DFT results

| formula | symmetry | method | vibrational free energy (50 K) [meV/atom] | vibrational free energy (100 K) [meV/atom] | vibrational free energy (200 K) [meV/atom] | vibrational free energy (298 K) [meV/atom] | vibrational free energy (600 K) [meV/atom] | vibrational free energy (1000 K) [meV/atom] |
|---|---|---|---|---|---|---|---|---|
| Cs2Li3I5 | C2/m | r2SCAN+rVV10 | 18 | 8 | -27 | -73 | -257 | -562 |